First-principles data

Pb3HgS4 (Pmm2) / DFT-HSE06 / calculated electronic band gap 0.3 eV
Mo2SiO7 (P21) / r²SCAN+rVV10 / average volume per atom 13 Å³ per atom
ScHfNi10 (Pmmm) / DFT-r2SCAN / number of electrons in occupied 3d states per Sc atom 1.8 / occupied Sc 3d band centre relative to EF -2.47 eV / number of electrons in occupied 5d states per Hf atom 3.0 / occupied Hf 5d band centre relative to EF -3.03 eV / number of electrons in occupied 3d states per Ni atom 8.8 / occupied Ni 3d band centre relative to EF -2.15 eV
Bi2O2S (Pnnm) / DFT (LDA) (remark: doubtful) / average volume per atom 17 Å³ per atom
Gd5Ru2O12(11-2) surface (C2/m), outermost layer O, subsurface RuO4 / DFT-r2SCAN / occupied surface-state energy relative to the VBM 0.41 eV / azimuthally averaged tensile surface stress 1.7 N/m
Sr2CoRhO5 (Cmc21) / r²SCAN+U / B/G ratio 1.78 / longitudinal acoustic velocity 4.92 km s⁻¹ / transverse elastic wave velocity vt 2.79 km s⁻¹ / average sound speed v_avg 3.10 km s⁻¹ / Debye temperature 394 K / minimum lattice thermal conductivity 1.1 W/m-K
MnAu (P4/mmm) / DFT-r2SCAN / Fermi-level density of states g(EF) in the presence of SOC 0.35 per eV per atom
KPtUS3 (Cmcm) / DFT-HSE06 / calculated electronic band gap 0.5 eV
Ba2GeAs2 (P21/c) / Boltzmann equation in r²SCAN+rVV10 / off-diagonal fraction κOD/κL at 300 K (BTE, r2SCAN) 7.46 % / κL,max/κL,min at 300 K (r2SCAN, BTE) 1.13 / lowest directional κL at 300 K (r2SCAN, phonon BTE) 1.65 W/m-K / average relative linewidth ⟨Γ/ω⟩ at 300 K from the r2SCAN phonon Boltzmann equation 1.31 % / directionally averaged lattice thermal conductivity κL at 300 K from the r2SCAN phonon BTE 1.77 W/m-K / direction-averaged lattice thermal conductivity κL for 20 nm grains at 300 K from dispersion-corrected r2SCAN 0.823 W/m-K
C21H13NOS2 (P-1) / DFT-HSE06 / calculated electronic band gap 2.0 eV
MgHgTe2 (Pmn21) / r²SCAN+rVV10 and r²SCAN / ν of the strongest IR band 244 1/cm / integrated intensity of the strongest infrared absorption band 205 km/mol / combined IR intensity of all vibrational modes 832 km/mol / frequency of the highest polar LO mode 274 1/cm
PrSbTe (P4/nmm) / DFT-r2SCAN / average volume per atom 31 Å³ per atom
Ta6Mo2Rh (C2/m) / DFT-r2SCAN / Vzz at the Mo nucleus -4.76 ×10²¹ V/m² / Mo quadrupolar asymmetry parameter ηQ 0.21 / modulus of the molybdenum nuclear quadrupole coupling e²Qq/h 2.53 MHz / highest Mo NQR frequency 0.754 MHz / Vzz at the Rh nucleus 3.48 ×10²¹ V/m² / Rh quadrupolar asymmetry parameter ηQ 0.20
WCr3, thin (110)-oriented layer, with a thickness of about 8 Å / DFT-r2SCAN / work function 4.8 eV
ScInO2 (P63/mmc) / DFT-PBEsol / average volume per atom 14 Å³ per atom
Sc12Ni5Ga (Immm) / DFT-r2SCAN / Fermi-level density of states 0.91 per eV per atom